{"formula": "GaAl2P3", "sg": "Cc", "xc": "DFT (r2SCAN)", "electron density of states mass [m_e]": 0.84, "effective density of conduction states at 300 K [per cm³]": 1.9e+19, "distance to the next conduction band [eV]": 0.48, "hole mass [m_e]": 0.56, "hole density of states mass [m_e]": 1.9, "effective density of valence states at 300 K [per cm³]": 6.8e+19}
{"formula": "Li2BaHfCl8", "sg": "C2/m", "xc": "r2SCAN+rVV10", "electron density of states mass [m_e]": 3.1, "effective density of conduction states at 300 K [per cm³]": 1.3e+20, "distance to the next conduction band [eV]": 0.17, "hole mass [m_e]": 1.3, "hole density of states mass [m_e]": 5.1, "effective density of valence states at 300 K [per cm³]": 2.9e+20}
{"formula": "tetragonal perovskite barium metaplumbate", "xc": "DFT (r2SCAN)", "electron density of states mass [m_e]": 0.36, "effective density of conduction states at 300 K [per cm³]": 5.4e+18, "hole mass [m_e]": 0.80, "hole density of states mass [m_e]": 1.8, "effective density of valence states at 300 K [per cm³]": 6.2e+19, "distance to the next valence band [eV]": 0.07}
{"formula": "ordered TlI0.4Cl0.6", "sg": "C2/m", "xc": "r2SCAN+rVV10", "electron density of states mass [m_e]": 0.48, "effective density of conduction states at 300 K [per cm³]": 8.3e+18, "distance to the next conduction band [eV]": 1.02, "hole mass [m_e]": 0.69, "hole density of states mass [m_e]": 0.99, "effective density of valence states at 300 K [per cm³]": 2.5e+19}
{"formula": "HfTiNi2Sn2", "sg": "Pm", "xc": "DFT (r2SCAN)", "electron density of states mass [m_e]": 1.8, "effective density of conduction states at 300 K [per cm³]": 6e+19, "distance to the next conduction band [eV]": 0.00, "hole mass [m_e]": 1.0, "hole density of states mass [m_e]": 3.7, "effective density of valence states at 300 K [per cm³]": 1.8e+20}
{"formula": "C10H16Cl6", "sg": "C2/c", "xc": "r2SCAN+rVV10", "electron density of states mass [m_e]": 2.9, "effective density of conduction states at 300 K [per cm³]": 1.2e+20, "distance to the next conduction band [eV]": 0.00, "hole mass [m_e]": 2.3, "hole density of states mass [m_e]": 4.3, "effective density of valence states at 300 K [per cm³]": 2.2e+20}
{"formula": "Rb2CoH5", "sg": "P4/mmm", "xc": "DFT (r2SCAN)", "electron density of states mass [m_e]": 4.5, "effective density of conduction states at 300 K [per cm³]": 2.4e+20, "distance to the next conduction band [eV]": 1.62, "hole mass [m_e]": 23, "hole density of states mass [m_e]": 24, "effective density of valence states at 300 K [per cm³]": 3e+21}
{"formula": "CsBiCuCl6", "sg": "C2", "xc": "r2SCAN+rVV10", "electron density of states mass [m_e]": 5.0, "effective density of conduction states at 300 K [per cm³]": 2.8e+20, "distance to the next conduction band of its spin [eV]": 2.94, "distance to the conduction bottom of the other spin [eV]": 3.00, "hole mass [m_e]": 11, "hole density of states mass [m_e]": 11}
{"formula": "Sr2AcNpN4", "sg": "P2/m", "xc": "DFT (r2SCAN)", "electron density of states mass [m_e]": 0.71, "effective density of conduction states at 300 K [per cm³]": 1.5e+19, "distance to the next conduction band of its spin [eV]": 0.35, "hole mass [m_e]": 4.5, "hole density of states mass [m_e]": 6.8, "effective density of valence states at 300 K [per cm³]": 4.4e+20}
{"formula": "Zr2NiPdSn2", "sg": "Pm", "xc": "DFT (r2SCAN)", "electron density of states mass [m_e]": 0.67, "effective density of conduction states at 300 K [per cm³]": 1.4e+19, "distance to the next conduction band [eV]": 0.17, "hole mass [m_e]": 1.1, "hole density of states mass [m_e]": 1.9, "effective density of valence states at 300 K [per cm³]": 6.7e+19}
{"formula": "Ru(TeO3)2", "sg": "P21/c", "xc": "DFT (r2SCAN)", "electron density of states mass [m_e]": 10, "effective density of conduction states at 300 K [per cm³]": 8.2e+20, "distance to the next conduction band of its spin [eV]": 0.00, "hole mass [m_e]": 6.6, "hole density of states mass [m_e]": 7.4, "effective density of valence states at 300 K [per cm³]": 5e+20}
{"formula": "Sr2H2S", "sg": "P-3m1", "xc": "DFT (r2SCAN)", "electron density of states mass [m_e]": 1.4, "effective density of conduction states at 300 K [per cm³]": 4.4e+19, "distance to the next conduction band [eV]": 2.79, "hole mass [m_e]": 0.62, "hole density of states mass [m_e]": 0.60, "effective density of valence states at 300 K [per cm³]": 1.2e+19}
{"formula": "Sr3BCNCl2", "sg": "Pnma", "xc": "DFT (r2SCAN)", "electron density of states mass [m_e]": 0.71, "effective density of conduction states at 300 K [per cm³]": 1.5e+19, "distance to the next conduction band [eV]": 0.04, "hole mass [m_e]": 4.2, "hole density of states mass [m_e]": 5.3, "effective density of valence states at 300 K [per cm³]": 3.1e+20}
{"formula": "Rb2CuCl2F2", "sg": "Immm", "xc": "DFT (r2SCAN)", "electron density of states mass [m_e]": 6.3, "effective density of conduction states at 300 K [per cm³]": 3.9e+20, "distance to the next conduction band of its spin [eV]": 3.97, "hole mass [m_e]": 2.4, "hole density of states mass [m_e]": 5.2, "effective density of valence states at 300 K [per cm³]": 3e+20}
{"formula": "Tl2CaGeCl6", "sg": "R-3", "xc": "r2SCAN+rVV10", "electron density of states mass [m_e]": 1.2, "effective density of conduction states at 300 K [per cm³]": 3.5e+19, "distance to the next conduction band [eV]": 0.17, "hole mass [m_e]": 1.6, "hole density of states mass [m_e]": 1.4, "effective density of valence states at 300 K [per cm³]": 4.3e+19}
{"formula": "LaMn2O5", "sg": "Pbam", "xc": "r2SCAN+U", "electron density of states mass [m_e]": 5.2, "effective density of conduction states at 300 K [per cm³]": 2.9e+20, "distance to the next conduction band of its spin [eV]": 0.00, "hole mass [m_e]": 8.7, "hole density of states mass [m_e]": 8.1, "effective density of valence states at 300 K [per cm³]": 5.8e+20}
{"formula": "MgReF6", "sg": "R-3", "xc": "DFT (r2SCAN)", "electron density of states mass [m_e]": 34, "effective density of conduction states at 300 K [per cm³]": 5e+21, "distance to the next conduction band of its spin [eV]": 0.00, "distance to the conduction bottom of the other spin [eV]": 1.62, "hole mass [m_e]": 12, "hole density of states mass [m_e]": 12}
{"formula": "Ba2SiS4 (barium thiosilicate)", "sg": "P21/c", "xc": "r2SCAN+rVV10", "electron density of states mass [m_e]": 3.7, "effective density of conduction states at 300 K [per cm³]": 1.8e+20, "distance to the next conduction band [eV]": 0.00, "hole mass [m_e]": 2.3, "hole density of states mass [m_e]": 8.3, "effective density of valence states at 300 K [per cm³]": 6e+20}
{"formula": "K3LaU2Te6", "sg": "C2/m", "xc": "r2SCAN+rVV10", "electron density of states mass [m_e]": 1.2, "effective density of conduction states at 300 K [per cm³]": 3.3e+19, "distance to the next conduction band of its spin [eV]": 0.00, "hole mass [m_e]": 41, "hole density of states mass [m_e]": 16, "effective density of valence states at 300 K [per cm³]": 1.6e+21}
{"formula": "RaTe3", "sg": "P-421m", "xc": "r2SCAN+rVV10", "electron density of states mass [m_e]": 1.0, "effective density of conduction states at 300 K [per cm³]": 2.5e+19, "distance to the next conduction band [eV]": 0.25, "hole mass [m_e]": 1.9, "hole density of states mass [m_e]": 6.8, "effective density of valence states at 300 K [per cm³]": 4.4e+20}
{"formula": "Ga5O7(OH)", "sg": "P63mc", "xc": "DFT (r2SCAN)", "electron density of states mass [m_e]": 0.27, "effective density of conduction states at 300 K [per cm³]": 3.6e+18, "distance to the next conduction band [eV]": 1.93, "hole mass [m_e]": 4.5, "hole density of states mass [m_e]": 7.1, "effective density of valence states at 300 K [per cm³]": 4.7e+20}
{"formula": "Rb3Pm3ZrS8", "sg": "R-3m", "xc": "r2SCAN+rVV10", "electron density of states mass [m_e]": 0.72, "effective density of conduction states at 300 K [per cm³]": 1.5e+19, "distance to the next conduction band [eV]": 0.27, "hole mass [m_e]": 0.93, "hole density of states mass [m_e]": 2.1, "effective density of valence states at 300 K [per cm³]": 7.5e+19}
{"formula": "RbLiAg2Te2", "sg": "C2/m", "xc": "r2SCAN+rVV10", "electron density of states mass [m_e]": 0.31, "effective density of conduction states at 300 K [per cm³]": 4.3e+18, "distance to the next conduction band [eV]": 1.24, "hole mass [m_e]": 0.56, "hole density of states mass [m_e]": 1.6, "effective density of valence states at 300 K [per cm³]": 5.3e+19}
{"formula": "C15H10ClFO3S", "sg": "P-1", "xc": "r2SCAN+rVV10", "electron density of states mass [m_e]": 6.8, "effective density of conduction states at 300 K [per cm³]": 4.4e+20, "distance to the next conduction band [eV]": 0.03, "hole mass [m_e]": 5.3, "hole density of states mass [m_e]": 6.9, "effective density of valence states at 300 K [per cm³]": 4.5e+20}